DFT results

Within r2SCAN, the 155Gd Mössbauer spectrum of Gd3SbO7 (Cmcm) is found to have a mean isomer shift δ with respect to a source in SmPd3 of 0.54 mm/s. Within r2SCAN, the 155Gd Mössbauer spectrum of monoclinic Gd2WO6 is found to have a mean isomer shift δ with respect to a source in SmPd3 of 0.56 mm/s.